Calculated properties

r2SCAN run on CsKTcF6 (P-31c, No. 163) finished: unit cell volume (18 atoms) = 401.8 Å³
r2SCAN run on CuZn3O3 (P3m1, No. 156) finished: unit cell volume = 85.61 Å³, number of formula units Z = 1, volume per atom = 12.23 Å³
LAK run on Tl2CdSnSe4 (I-42m, No. 121) finished: unit cell volume (Z = 2) = 501.1 Å³, volume per atom = 31.32 Å³
HSE06 run on Pb2SnO6 (P4_2/mnm, No. 136) finished: unit cell volume (Z = 2) = 237.8 Å³
PET-OMAD-S (machine-learned potential) run on Cd4S3Se (Cm, No. 8) finished: unit cell volume = 409.1 Å³, number of formula units Z = 2, volume per atom = 25.57 Å³
PBE run on NiMg (Pm-3m, No. 221) finished: unit cell volume = 29.02 Å³, number of formula units Z = 1, volume per atom = 14.51 Å³
PBE run on ZnCuSn2O6 (Cm) finished: unit cell volume (20 atoms) = 274.8 Å³
MACE-MPA-0 (machine-learned potential) run on Na2Pt4Se3S3 (Cm) finished: unit cell volume = 530.1 Å³, number of formula units Z = 2
HSE06+D3 run on W2MoSe4Te2 (Cm) finished: unit cell volume = 392.9 Å³, number of formula units Z = 2, volume per atom = 21.83 Å³
PBEsol run on Ba2Y2O5 (P4/mmm) finished: unit cell volume = 158.1 Å³, number of atoms in the cell = 9, volume per atom = 17.57 Å³
SevenNet-l3i5 (machine-learned potential) run on VCrN (P-31m) finished: unit cell volume = 182.3 Å³, number of formula units Z = 6
r2SCAN+rVV10 run on K2ZnBr4 (P21/m) finished: unit cell volume = 447.4 Å³, number of formula units Z = 2, volume per atom = 31.96 Å³
PBEsol run on Ru3PtAl4 (R-3m, No. 166) finished: unit cell volume (hexagonal axes, Z = 3) = 319.1 Å³
r2SCAN+rVV10 run on titanium disulphide (TiS2) (P-3m1, No. 164) finished: unit cell volume (Z = 1) = 57.66 Å³
r2SCAN+SOC run on PdCu2Zn2 (R-3m, No. 166) finished: unit cell volume (hexagonal axes) = 194.0 Å³, number of formula units Z = 3
r2SCAN run on NaFeCr4Se8 (F-43m, No. 216) finished: unit cell volume (56 atoms) = 1223 Å³, volume per atom = 21.84 Å³
r2SCAN run on MnNbMo6S16 (P-6m2, No. 187) finished: unit cell volume = 450.2 Å³, number of formula units Z = 1
LDA run on Ta2WOs (Fm-3m) finished: unit cell volume (Z = 4) = 252.3 Å³, volume per atom = 15.77 Å³
optPBE-vdW run on PbGe2Si5 (R3m, No. 160) finished: unit cell volume (hexagonal axes) = 569.5 Å³, number of atoms in the cell = 24
MACE-MPA-0 (machine-learned potential) run on TmYAg2 (Fm-3m, No. 225) finished: unit cell volume (16 atoms) = 380.8 Å³
PET-OMat-S (machine-learned potential) run on Ga3Al2As4Bi (R3m, No. 160) finished: unit cell volume (hexagonal axes) = 764.0 Å³, number of formula units Z = 3
r2SCAN+rVV10 run on Gd2IrO5 (P2_1/c, No. 14) finished: unit cell volume = 382.4 Å³, number of atoms in the cell = 32
PET-OMat-S (machine-learned potential) run on Li12Ga4SO11 (Amm2) finished: unit cell volume (Z = 2) = 624.0 Å³, volume per atom = 11.14 Å³
MACE-MPA-0 (machine-learned potential) run on Mn2GaAlSn2 (P4mm, No. 99) finished: unit cell volume = 107.0 Å³, number of formula units Z = 1
PBEsol run on BiSb5WO12 (P1, No. 1) finished: unit cell volume (Z = 1) = 289.1 Å³
r2SCAN run on rock-salt niobium(IV) carbide finished: unit cell volume = 89.97 Å³, number of formula units Z = 4
HSEsol run on K2Ba2(O2)3 (C2/m) finished: unit cell volume (Z = 2) = 335.4 Å³
HSE06 run on TaAlB (Cmcm, No. 63) finished: unit cell volume (Z = 4) = 149.1 Å³
r2SCAN run on YIn7N8 (Cm, No. 8) finished: unit cell volume (32 atoms) = 508.8 Å³
PBE+D3(BJ) run on B2NP (C2/m) finished: unit cell volume = 191.9 Å³, number of atoms in the cell = 16
r2SCAN run on MgPd4Be3 (P4/mmm, No. 123) finished: unit cell volume (8 atoms) = 98.00 Å³, volume per atom = 12.25 Å³
r2SCAN run on CaPd2Si (Pnma, No. 62) finished: unit cell volume (Z = 4) = 282.4 Å³, volume per atom = 17.65 Å³